Calculated properties

Calculations on Ag2 Li1 Nb1 S2 Se2 (P2, No. 3) with optB88-vdW yield a volume of the unit cell of 228.1 Å³, a number of atoms in the cell of 8 and a volume per atom of 28.51 Å³.
With rev-vdW-DF2, we obtain for B2NAs (P-6m2) a volume of the unit cell of 53.56 Å³, a number of atoms in the cell of 4 and a volume per atom of 13.39 Å³.
With PBEsol, we obtain for Ge1 La2 Pt2 Si5 (P4mm, No. 99) a volume of the unit cell of 183.1 Å³, a number of formula units Z of 1 and a volume per atom of 18.31 Å³.
With HSEsol, we obtain for C1 N5 Nb1 Ti1 W4 (Pm, No. 6) a volume of the unit cell of 118.7 Å³ and a number of formula units Z of 1.
With HSE06, we obtain for the Sc-Ir-Cd compound Sc3Ir2Cd3 (P-62m, No. 189) a volume of the unit cell (Z = 1) of 156.3 Å³.
Calculations on HfZr2Ti3N6 (C2/m) with PET-OMAD-S (machine-learned potential) yield a volume of the unit cell (Z = 2) of 254.0 Å³.
With optB88-vdW, we obtain for AuSi4 (gold silicide) (Ccce, No. 68) a volume of the unit cell (Z = 4) of 338.6 Å³ and a volume per atom of 16.93 Å³.
Calculations on Cs2AuTaSe4 (Fddd) with PBE yield a volume of the unit cell of 2344 Å³, a number of formula units Z of 8 and a volume per atom of 36.63 Å³.
With PBE, we obtain for Ge3 P8 Si3 (Pm, No. 6) a volume of the unit cell of 308.6 Å³ and a number of formula units Z of 1.
With PBEsol, we obtain for double perovskite barium holmium tantalate a volume of the unit cell (Z = 4) of 592.9 Å³.
Calculations on the Gd-Ru compound GdRu2 (P6_3/mmc, No. 194) with PBEsol yield a volume of the unit cell of 208.1 Å³ and a number of atoms in the cell of 12.
With r2SCAN, we obtain for As1 Mn3 Sb2 (C2/c, No. 15) a volume of the unit cell (Z = 4) of 484.8 Å³ and a volume per atom of 20.20 Å³.
Calculations on the Y-Al-Ga compound YAl2Ga6 (P6/mmm, No. 191) with r2SCAN yield a volume of the unit cell of 164.5 Å³ and a number of atoms in the cell of 9.
Calculations on K2PbSnTe4 (potassium lead tin telluride) (I-42m, No. 121) with r2SCAN yield a volume of the unit cell (Z = 2) of 590.4 Å³ and a volume per atom of 36.90 Å³.
With r²SCAN+rVV10, we obtain for C18H4I4N4S4 (P-1, No. 2) a volume of the unit cell of 534.9 Å³ and a number of atoms in the cell of 34.
With r²SCAN+U, we obtain for Y3FeO6 (R-3) a volume of the unit cell (hexagonal axes) of 819.0 Å³, a number of atoms in the cell of 60 and a volume per atom of 13.65 Å³.